{"formula": "P2Se5", "sg": "P21/c, no. 14", "case": "lattice parameters and atomic positions from r2SCAN+rVV10", "xc": "HSE06 with spin-orbit coupling", "theoretical band gap [eV]": 1.97}
{"formula": "NaAcSbH", "sg": "P-6m2, no. 187", "case": "+2% axial strain along [0001] at fixed cross-section", "xc": "HSE06", "lowest optical phonon at the zone centre (negative if imaginary) [cm⁻¹]": 60.75}